Simulation summary

| Compound | Space group | System | Method | Remark | Result |
|---|---|---|---|---|---|
| Ba1 Bi3 Pd5 | Cmcm | - | r2SCAN+DMFT at 600 K with a fixed double counting | - | percentage of magnetic-ion-derived states at the poorer edge of the DMFT gap Eg, reported as 0 if Eg is zero or set by a wide band 0.00 % |
| Hf2 Nb5 Ta1 | I4/mmm | - | r²SCAN | - | number of electrons in occupied 5d states per Hf atom 2.9; hafnium 5d band centre (filled states only, Fermi level at zero) -1.51 eV; number of electrons in occupied 5d states per Ta atom 4.0; tantalum 5d band centre (filled states only, Fermi level at zero) -1.73 eV; number of electrons in occupied 4d states per Nb atom 4.3; niobium 4d band centre (filled states only, Fermi level at zero) -1.65 eV |
| Cl5 K2 Mo1 O1 | Pnma | - | r2SCAN+U+rVV10 | - | energy above hull (E_hull) 0.0 meV/atom; density 2.79 g/cm³ |
| Ag2 Ga1 In1 Se2 Te2 | C2 | V_{Te} defect | DD-RSH-CAM | further charges may be stable | charge-state transition level (+2/0) referenced to the VBM 0.57 eV; charge-state transition level (+2/0) under the CBM 0.90 eV |
| Cu1 O6 Rh1 Sr2 | I4/m | - | r²SCAN | - | 400–700 nm absorption cross section per volume of a sphere in water in the small-particle limit 22 μm²/μm³; 700–1350 nm absorption cross section per volume of a sphere in water in the small-particle limit 9.2 μm²/μm³ |
| MnGa2Cl4 | Pbam | - | r2SCAN+U+rVV10 | - | electron density-of-states effective mass 1.4 m0; NC (300 K) 4.4e+19 cm^-3; energy difference from the first conduction band to the next with the same spin 0.02 eV; effective mass of holes 1.2 m0; valence-band density-of-states effective mass 1.8 m0; effective density of states in the valence band at 300 K 6.1e+19 cm^-3 |
| Ca8AuBi5 | I-4 | - | r2SCAN+rVV10 shifted to the HSE06 gap | - | static refractive index n(0) 3.63; high-frequency dielectric constant 13.2; index of refraction at 589 nm 4.16; Δn (long-wavelength limit) 0.124; birefringence at 589 nm 0.079; direct absorption onset at α = 1 μm⁻¹ 1.16 eV |
| Mo1 Ru1 Zr2 | Fm-3m | - | r²SCAN | - | electron-phonon resistivity at 300 K 12.6 μΩ·cm |